Calculated properties

r2SCAN with HSE06 band edges gives a missing magnesium atom in ZnMg₃O₄ [Pm3̄m] (remark: further charges may be stable) a no. of unpaired e⁻ (charge -1) of 1 and a no. of unpaired e⁻ (charge -2) of 0.00.
r2SCAN with HSE06 band edges gives nitrogen on the oxygen site in sinoite (Si₂ON₂) a no. of unpaired e⁻ (charge 0) of 1 and a no. of unpaired e⁻ (charge -1) of 0.00.
r2SCAN+rVV10 with HSE06 band edges gives a tin-for-gallium substitution in GaIn₂F₅ [C2/c] a no. of unpaired e⁻ (charge +1) of 0.00, a no. of unpaired e⁻ (charge 0) of 1 and a no. of unpaired e⁻ (charge -1) of 0.00.
r2SCAN with HSE06 band edges predicts that a missing selenium atom in Mg₂SeS [P3m1] has a no. of unpaired e⁻ (charge +2) of 0.00, a no. of unpaired e⁻ (charge +1) of 1 and a no. of unpaired e⁻ (charge 0) of 0.00.